Formula; Space group; Functional; Remark; Net moment per formula unit [μB]
NbZrTiO6; P3m1; GGA-PBEsol; another spin order may be lower; 1.00
AuInMoS4; P21, monoclinic; r2SCAN+rVV10; -; 0.00
Cu3IrO5; P-1, triclinic; r²SCAN; the magnetic order is undecided; 0.00
SrCaCoN2; C2/m, monoclinic; r²SCAN; -; 0.00
GdMnON; P4/nmm, tetragonal; r²SCAN; -; 0.00
KNaCoO3; P21, monoclinic; r2SCAN+U; -; 0.00
CaY2HfSe6; Imma; r²SCAN; -; 0.00
BeGa2SiN4; Pna21; r²SCAN; -; 0.00
Fe2Co2Ni; Imm2, orthorhombic; GGA-PBE; another spin order may be lower; 9.01
NiPd2AlSi2; Pnma, orthorhombic; r²SCAN; -; 0.00
GeSb8Te; Cm, monoclinic; r2SCAN+D4; -; 0.00
SmPt3H3; P63/mmc; HSE06+D3; 4f moments left out; 0.00
LiTi2S4; Fd-3m; AM05; doubtful; 0.00
Th5Sn4; P63/mcm, hexagonal; GGA-PBE; -; 0.00
Zn2N; Ia-3; r²SCAN; -; 0.00
KHg; P-1; r²SCAN; -; 0.00